At the r²SCAN level, La2MnZnN (P4/mmm, no. 123) (remark: metallic, and in good metals electrons carry most of the heat) shows a ratio of bulk to shear moduli (K/G) of 1.65, a longitudinal acoustic velocity of 4.75 km/s, a transverse acoustic velocity of 2.75 km/s, a mean sound speed of 3.05 km/s, a Debye temp. of 328 K and a theoretical minimum κL of 0.74 W/m-K.

At the r²SCAN level, FePdPtZn (I-4m2) shows a magnetic moment per atom of 0.96 μB per atom.